DFT (r2SCAN) gives MnFePt3 (space group C2/c) a DOS(E_F) (with SOC) of 0.54 per eV per atom and a binding energy per atom relative to free atoms (SOC included) of 5.08 eV/atom.